Simulation summary

With r²SCAN+SOC, we obtain for CdMnPdTi [Pmmm] (remark: doubtful) a N(E) within ~0.2 eV of EF of 0.686 states/eV per atom, a largest atomic spin magnetic moment of 3.380 Bohr magnetons and a maximum magnitude of the site-projected orbital moment of 0.016 Bohr magnetons.
With DFT-r2SCAN, we obtain for C15 Au2Na a number of electrons in occupied 5d states per Au atom of 9.8 and an occupied Au 5d band center relative to the Fermi level of -4.49 eV.
Calculations on the TiN(001)/InP(001) interface with DFT-r2SCAN (remark: an idealized interface; this method failed its lab check on Si and Ge) yield an n-type Schottky barrier height of 0.03 eV and a barrier height for hole injection from the contact of 1.00 eV.
With PBEsol+DMFT, we obtain for B2CoN2NiY2 [P-4m2] a largest screened d-shell local moment in the paramagnetic phase of 0.106 Bohr magnetons, a largest instantaneous d-electron local moment of 1.423 Bohr magnetons and a mass enhancement factor of 1.158.